Calculated properties

Q: What does r²SCAN give for cubic lithium sulfide?
A: The vibrational Helmholtz free energy at 50 K is 56 meV atom⁻¹, the vibrational Helmholtz free energy at 100 K is 55 meV atom⁻¹, the vibrational Helmholtz free energy at 200 K is 47 meV atom⁻¹, the vibrational Helmholtz free energy at 298 K is 31 meV atom⁻¹, the vibrational Helmholtz free energy at 600 K is -58 meV atom⁻¹ and the vibrational Helmholtz free energy at 1000 K is -232 meV atom⁻¹.

Task: estimate the r²SCAN result for Ca4NiZn [C2/c].
Answer: net spin moment 0.0 μB/atom

Q: What does r²SCAN give for tetragonal SnTcHf [I4/mmm]?
A: The Fermi-level DOS projected onto Hf 5d orbitals (per eV per Hf atom) is 0.28, the Fermi-level DOS projected onto Tc 4d orbitals (per eV per Tc atom) is 0.64, the Fermi-level DOS projected onto Sn 5s orbitals (per eV per Sn atom) is 0.007 and the Fermi-level DOS projected onto Sn 5p orbitals (per eV per Sn atom) is 0.10.

Q: What does r²SCAN give for orthorhombic Zn5Ni3 [Cmmm]?
A: The imaginary part of the interband dielectric function at 0.5 eV is 73, the imaginary part of the interband dielectric function at 0.75 eV is 34, the imaginary part of the interband dielectric function at 1 eV is 25, the imaginary part of the interband dielectric function at 1.25 eV is 19, the imaginary part of the interband dielectric function at 1.5 eV is 16 and the imaginary part of the interband dielectric function at 2 eV is 10.